Compound & Symmetry & Functional & Remark & Result \\
\hline
Tl2CuHgCl6 & C2/m & r2SCAN+U+rVV10 & - & net magnetic moment 0.00 μB/formula unit \\
Al2VNb & I4/mmm & r2SCAN & - & total spin moment 0.00 μB/formula unit \\
perovskite URbO3 & - & LDA+U+SOC & other calculations of this phase find no net moment & total spin moment 0.60 μB per formula unit \\
Ti2Nd2O7 & P2_1/c & r2SCAN & 4f moments left out & magnetic moment 0.00 μB per formula unit \\